## Ru4ScY3 in P4/mmm
r2SCAN results
average Bader charge of Y: 1.48 e
average Bader charge of Sc: 1.51 e
average Bader charge of Ru: -1.49 e

## Mn5NiO24P6 in R3
r2SCAN+U results
average Bader charge of Ni: 1.47 e
average Bader charge of Mn: 1.94 e
average Bader charge of P: 3.89 e
average Bader charge of O: -1.44 e

## Br6CoZr in C2/c
r2SCAN+U+rVV10 results
average Bader charge of Co: 1.14 e
average Bader charge of Zr: 2.28 e
average Bader charge of Br: -0.57 e

## C8H6Br2HgN4 in P2_1/c
r2SCAN+rVV10 results
average Bader charge of Hg: 0.80 e
average Bader charge of C: 0.56 e
average Bader charge of N: -1.28 e
average Bader charge of H: 0.12 e
average Bader charge of Br: -0.44 e

## WMoCr4 in F-43m
r2SCAN results
average Bader charge of W: -0.15 e
average Bader charge of Mo: 0.17 e
average Bader charge of Cr: 0.00 e

## Bi2CaLi4 in R-3m
r2SCAN results
average Bader charge of Li: 0.86 e
average Bader charge of Ca: 1.41 e
average Bader charge of Bi: -2.42 e

## Y4IrAu3 in P4/mmm
r2SCAN results
average Bader charge of Y: 1.72 e
average Bader charge of Ir: -1.94 e
average Bader charge of Au: -1.65 e

## BaPdSi2 in Cmcm
r2SCAN results
average Bader charge of Ba: 1.23 e
average Bader charge of Pd: -0.91 e
average Bader charge of Si: -0.16 e

## Bi2In5Sn in Pbam
r2SCAN+rVV10 results
average Bader charge of In: 0.10 e
average Bader charge of Sn: -0.01 e
average Bader charge of Bi: -0.26 e

## AsCu6Se2 in C2/c
r2SCAN results
average Bader charge of Cu: 0.29 e
average Bader charge of As: -0.52 e
average Bader charge of Se: -0.62 e

## Ni3Cu3In2 in Pmmm
r2SCAN results
average Bader charge of Ni: -0.22 e
average Bader charge of Cu: -0.09 e
average Bader charge of In: 0.46 e

## Na6Fe2(CO3)4(SO4) in Fddd
r2SCAN+U results
average Bader charge of Na: 0.90 e
average Bader charge of Fe: 1.54 e
average Bader charge of C: 2.36 e
average Bader charge of S: 4.03 e
average Bader charge of O: -1.37 e